{"formula": "Mg2GeSiO6", "sg": "R3", "xc": "PBE+U", "volume of the conventional unit cell (hexagonal axes) [Å³]": 287.7, "number of formula units Z": 3}
{"formula": "Cu2Mn", "sg": "P-3m1", "xc": "DFT-PBE", "volume of the conventional unit cell (3 atoms) [Å³]": 34.57}
{"formula": "SnLa", "sg": "Cmcm", "xc": "DFT-PBEsol", "cell volume [Å³]": 247.5, "number of atoms in the cell": 8}
{"formula": "In3NAs2", "sg": "P3m1", "xc": "DFT (LDA)", "unit cell volume [Å³]": 138.9, "number of formula units Z": 1, "volume per atom [Å³]": 23.15}
{"formula": "W3Al2O12", "sg": "Pbcn", "xc": "hybrid DFT (HSE06)", "unit cell volume [Å³]": 1059, "number of atoms in the cell": 68}
{"formula": "CuNb6P2", "sg": "P-62m", "xc": "MACE-MPA-0 (machine-learned potential)", "conventional cell volume [Å³]": 142.3, "number of atoms in the cell": 9}
{"formula": "MnPb2AgCl8", "sg": "P2/m", "xc": "r²SCAN+U+rVV10", "cell volume (12 atoms) [Å³]": 320.4}
{"formula": "BaSeO3", "sg": "R3c", "xc": "DFT (r2SCAN)", "cell volume V (hexagonal axes) [Å³]": 490.8, "number of formula units Z": 6, "volume per atom [Å³]": 16.36}
{"formula": "Hg2SeTe", "sg": "R3m", "xc": "PET-MAD-S 1.6 (machine-learned potential)", "conventional cell volume (hexagonal axes) [Å³]": 391.9, "number of formula units Z": 3, "volume per atom [Å³]": 32.66}
{"formula": "BiCsTe2", "sg": "R-3m", "xc": "r²SCAN+rVV10", "conventional cell volume (hexagonal axes, Z = 3) [Å³]": 484.7}
{"formula": "ZrSeTe", "sg": "I2_12_12_1", "xc": "DFT (r2SCAN)", "unit cell volume (Z = 4) [Å³]": 456.3}
{"formula": "CuBaGe", "sg": "P6_3/mmc", "xc": "DFT-PBE", "conventional cell volume (Z = 2) [Å³]": 158.6, "volume per atom [Å³]": 26.44}
{"formula": "TiHfN2Cl2", "sg": "Pmm2", "xc": "SevenNet-0+D3(BJ) (machine-learned potential)", "conventional cell volume [Å³]": 107.0, "number of formula units Z": 1}
{"formula": "HfNF", "sg": "R-3m", "xc": "DFT (r2SCAN)", "conventional cell volume (hexagonal axes) [Å³]": 207.2, "number of formula units Z": 6}
{"formula": "GaO", "sg": "Aea2", "xc": "DFT (r2SCAN)", "cell volume [Å³]": 232.2, "number of atoms in the cell": 16, "volume per atom [Å³]": 14.51}
{"formula": "FeCo2", "sg": "C2/c", "xc": "MEAM (force field)", "unit-cell volume (12 atoms) [Å³]": 136.5, "volume per atom [Å³]": 11.38}
{"formula": "Cr2NbC2", "sg": "R-3m", "xc": "DFT (LDA)", "volume of the unit cell (hexagonal axes, 15 atoms) [Å³]": 151.8, "volume per atom [Å³]": 10.12}
{"formula": "Sr2Ag", "sg": "I4/mcm", "xc": "vdW-DF3-opt1", "unit cell volume [Å³]": 430.1, "number of atoms in the cell": 12, "volume per atom [Å³]": 35.84}
{"formula": "CuHfSi", "sg": "P6_3/mmc", "xc": "hybrid DFT (HSE06)", "cell volume V (6 atoms) [Å³]": 92.22, "volume per atom [Å³]": 15.37}
{"formula": "Zr4Te3Se", "sg": "I4mm", "xc": "DFT (r2SCAN)", "unit cell volume (16 atoms) [Å³]": 407.3}
{"formula": "rock-salt HfN", "sg": "Fm-3m", "xc": "RPBE", "unit cell volume (8 atoms) [Å³]": 94.83}
{"formula": "YAuAgIn", "sg": "Imm2", "xc": "hybrid DFT (HSE06)", "unit-cell volume [Å³]": 168.3, "number of formula units Z": 2}
{"formula": "SrO2H2", "sg": "P-3m1", "xc": "optB86b-vdW", "volume of the conventional unit cell [Å³]": 63.25, "number of atoms in the cell": 5}
{"formula": "Zn3CdS4", "sg": "P-4m2", "xc": "PET-OMat-S+D3(BJ) (machine-learned potential)", "cell volume V [Å³]": 166.2, "number of formula units Z": 1, "volume per atom [Å³]": 20.78}